DFT results

According to PBE, Co2Ni2Cu3Pd (space group Pmm2) (remark: another spin order may be lower) has a total magnetic moment of 4.55 μB per formula unit. At the r2SCAN+U+rVV10 level, CsCeCo₂Br₈ (space group R3̄, no. 148) shows a total magnetic moment per formula unit of 7.00 μ_B. At the HSE06 level, Sn2GeO6 (space group P42/mnm) shows a net magnetic moment of 0.00 μB per formula unit. According to r2SCAN, Ce6CoSi3 (space group Immm) has a magnetic moment of 5.12 μB per formula unit. According to r2SCAN, AuNi2 (space group I4/mmm) (remark: another spin order may be lower) has a total magnetic moment per formula unit of 1.38 μ_B. At the r2SCAN+rVV10 level, Mg₂HgZnS₄ (space group I4̄2m, no. 121) shows a total spin moment of 0.00 μB per formula unit. At the HSE06 level, La₂₄Al₇SbO₄₈ (space group Cm, no. 8) shows a net magnetic moment of 0.00 μB per formula unit. According to r2SCAN, La₃Ge (space group Pm3̄m, no. 221) has a total magnetic moment of 0.00 μB per formula unit.